DFT results

At the r2SCAN+rVV10 level, C7H7BrOS in P212121 shows an energy above the convex hull of 234 meV atom⁻¹, a cohesive energy (E_coh) of 4.66 eV/atom and a volumetric mass density of 1.82 g/cm^3.